Computed values

At the r2SCAN with spin–orbit coupling level, holes in Ca3Rh8B6 (Fmmm) (remark: The undoped crystal's own electrons and holes change the coefficient by 10 μV/K or more up to 10²¹ per cm³ at 300 K, up to 10²¹ at 600 K and up to 10²¹ at 900 K, and the second set's often at heavier doping and lower temperature too. Those values, of which some even have their sign reversed, hang on the overlap, and on giving electrons and holes the same relaxation time. r2SCAN can close a real gap) shows a thermopower S with 1e+18 carriers/cm³ at 900 K of -1 uV/K, a thermopower S with 1e+19 carriers/cm³ at 900 K of -1 uV/K, a thermopower S with 1e+20 carriers/cm³ at 900 K of -1 uV/K and a thermopower S with 1e+21 carriers/cm³ at 900 K of -4 uV/K.
At the HSE06 with spin–orbit coupling level, holes in Bi3AsS3 (P2_1/m) shows a thermopower S with 1e+18 carriers/cm³ at 900 K of 14 uV/K, a thermopower S with 1e+19 carriers/cm³ at 900 K of 46 uV/K, a thermopower S with 1e+20 carriers/cm³ at 900 K of 171 uV/K and a thermopower S with 1e+21 carriers/cm³ at 900 K of 96 uV/K.